Y3Ir7B2 (space group R-3m), Ir-193 Moessbauer spectrometry by DFT-r2SCAN → average Mössbauer isomer shift (IS) referenced to iridium metal 0.59 mm/s